Simulation summary

K2HfRuO6 in Fm-3m (on the lattice of K2NbRuO6) was studied in DFT-PBEsol, where its DOS within ~0.2 eV of E_F equals 0.465 states/eV per atom.
Within r2SCAN+rVV10, Bi2 I2 S1 Se1 in Pm, #6 is found to have a mean Bader basin volume V_Bader of Bi of 24.4 Å3, a mean Bader basin volume V_Bader of Se of 37.0 Å3, a mean Bader basin volume V_Bader of S of 33.8 Å3 and a mean Bader basin volume V_Bader of I of 45.9 Å3.
Within DFT (r2SCAN), BaCa2Al9 in R-3m is found to have a bare intraband plasma frequency ħω_p of 4.04 eV, a minimum principal-axis bare plasma energy ħω_p,min of 3.97 eV, a position of the lowest plasmon resonance of 12.74 eV, a localized surface plasmon resonance quality factor −ε_1/ε_2 at 633 nm of 0.54, an opaque-surface solar absorptance α_sol of 30 % and a daylight transmission at 10 nm thickness of 19 %.
Within DFT (r2SCAN), Al2 Ge2 Sr3 in Immm, #71 is found to have a compression modulus of 44 GPa.
β-diniobium carbide in P-31m, #162 was studied in DFT (r2SCAN), where its ρ × λ (worst axis) equals 22.9 ×10⁻¹⁶ Ω m².
Within DFT (LDA), Al4 Lu3 Y1 in Im-3m, #229 is found to have a mean atomic volume of 20.7 Å^3/atom.
Within EAM (force field), L10 NiFe (uniaxial strain ∥ [100]: +3%) is found to have a lowest q = 0 optical phonon frequency ν_opt (minus sign if imaginary) of 398.0 cm-1.
Cr1 Nb2 Pt9 in P4/mmm, #123 was studied in DFT (r2SCAN), where its compression modulus equals 249 GPa.
Within DFT (r2SCAN), ZrIr3 on AlN(0001) is found to have an interfacial energy of 2.14 J m-2.
Li2GeSe2 in P21/m was studied in hybrid DFT (HSE06), where its calculated lowest direct bandgap equals 1.15 eV and its calculated band gap with SOC equals 1.08 eV.
Within DFT (r2SCAN), Mg1 Y1 Zn4 in F-43m, #216 is found to have an interband ε_2 at 3 eV of 8.9 and an interband ε_2 at 5 eV of 5.9.
Within DFT (r2SCAN), the (210) surface of ScRhAl in Pnma is found to have an E_vac − E_F of 4.00 eV.
a cubic K2Sn2O3(100) slab (top layer half a layer of K4O2, then O, from the bulk band edges) was studied in DFT (r2SCAN) (remark: The ionisation energy lies outside the usual range, so it may be wrong), where its surface ionization energy equals 1.26 eV.
Within r2SCAN+U+rVV10, Na2MnBr2Cl2 in Cmmm is found to have an energy above the ground-state hull of 1 meV atom⁻¹ and a ρ of 3.14 g cm⁻³.
Within DFT (r2SCAN), Bi1 F5 Ge1 in P1, #1 is found to have a modulus of elasticity in shear of 11.3 GPa, an elastic modulus of 26.5 GPa, a Poisson's ratio ν of 0.17, a ρ of 5.54 g cm⁻³, a bulk modulus B of 10.5 GPa and a universal anisotropy index A^U of 5.8.
Within DFT (r2SCAN), Np1 O10 Pa4 in R-3m, #166 is found to have an ω_p of 1.04 eV, a root mean square (RMS) electron velocity on the Fermi surface of 1.32 ×10⁵ m/s, a figure of merit ρ_0λ of 66.0 ×10⁻¹⁶ Ω m², a minimum plasma frequency of 0.28 eV, a Drude plasma energy (maximum over directions) of 1.26 eV and a resistivity–mean free path product along the best axis of 45.7 ×10⁻¹⁶ Ω m².
Within DFT-PBEsol, La4O4TeS in Cmmm (+1.6% biaxial strain in the (100) plane, other dimensions held) is found to have a strain energy of 5.491 meV atom⁻¹ and a mean in-plane stress (negative in compression) of 2.592 GPa.
Al1 Hf1 Pd1 in Pnma, #62 was studied in DFT (r2SCAN), where its ω_p equals 3.58 eV, its root mean square (RMS) electron velocity on the Fermi surface equals 3.88 ×10⁵ m/s, its figure of merit ρ_0λ equals 15.7 ×10⁻¹⁶ Ω m², its minimum plasma frequency equals 2.81 eV, its Drude plasma energy (maximum over directions) equals 4.63 eV and its resistivity–mean free path product along the best axis equals 9.50 ×10⁻¹⁶ Ω m².
Within hybrid DFT (HSE06), Hf2 Sn1 Zn2 in Cmmm, #65 is found to have a formation enthalpy of -0.28 eV per atom.
Within DFT (r2SCAN), a neutral Si vacancy (site 2 of 2) in NpSi3 in P4/mmm (32-atom cell) (remark: doubtful) is found to have a total spin moment per cell of 0.741 μB.
Within DFT (r2SCAN), Sr6IrAu2 in Pnnm is found to have a mean atomic volume of 40.3 Å^3/atom.
Sb substituting for Ge (Sb_Ge) in stannite copper zinc germanium selenide in I-42m, #121 was studied in r2SCAN with HSE06 band edges, where its 300 K emission peak width (FWHM) for capture of a VBM hole by the 0 charge state equals 0.24 eV.
Within DFT (r2SCAN), Be2 Mg1 Se3 in Cc, #9 is found to have an elastic stiffness C11 of 123 GPa, an elastic stiffness C12 of 46.8 GPa, an elastic stiffness C13 of 33.3 GPa, an elastic stiffness C22 of 125 GPa, an elastic stiffness C23 of 37.5 GPa and an elastic stiffness C33 of 122 GPa.
Au1 Hg2 Na8 in C2/m, #12 was studied in DFT (r2SCAN), where its Au 5d partial density of states at the Fermi level per eV per Au atom equals 0.022 and its Hg 5d partial density of states at the Fermi level per eV per Hg atom equals 0.006.
cubic perovskite STO was studied in B3LYP, where its calculated VBM–CBM gap equals 3.61 eV. Experimentally, SrTiO3 (Pm-3m) has a band gap of 3.2 eV (298 K).
Sc2ZrNbO in P4/mmm was studied in DFT (r2SCAN), where its compression modulus equals 125 GPa.
Within DFT (r2SCAN), O4 Sn1 Ti1 in I-4m2, #119 is found to have a mean Bader basin volume V_Bader of Ti of 7.2 Å3, a mean Bader basin volume V_Bader of Sn of 10.1 Å3 and a mean Bader basin volume V_Bader of O of 14.6 Å3.
Fm-3m Pd(100) on Cmc21 Bi2SiO5(110) was studied in r2SCAN+rVV10 with HSE06 band edges (remark: this method failed a lab check: a barrier's change between two metals on one substrate), where its E_F − E_v at the interface equals 1.82 eV.
Ag2 Al1 Ca1 F8 in P2/m, #10 was studied in hybrid DFT (HSE06), where its maximum absolute local magnetic moment on Ag (atomic-sphere integration) equals 0.33 μB and its maximum absolute local magnetic moment on F (atomic-sphere integration) equals 0.12 μB.
Within DFT (r2SCAN), Co2Rh4GaAl in P4/mmm is found to have a lightness (L*) of 80, an a* of 0.00, a b* (CIELAB color) of -1 and a C*_ab of 1.
Cr4 O9 V2 in P-3c1, #165 was studied in r2SCAN+U and HSE06, where its ε_inf equals 5.42, its ionic permittivity equals 7.29, its real part of the refractive index equals 2.33, its linear birefringence equals 0.008, its normal-incidence reflectance below the band gap equals 0.159 and its electronic polarizability equals 21.1 Å³ per formula unit.
Mg1 Pu1 Rb1 Se3 in Cmcm, #63 was studied in r2SCAN+rVV10, where its magnitude of the spin contribution to the plutonium magnetic moment in the presence of SOC equals 4.66 μB.